At the HSE06 level, La2AuSb (lanthanum gold antimonide) (P4/mmm) (remark: doubtful: it includes the strain energy of another functional's geometry) shows a formation enthalpy of -1.00 eV atom⁻¹.
At the r2SCAN level, CaSiAs2S6 (P21/c) shows a formation enthalpy of -0.71 eV atom⁻¹.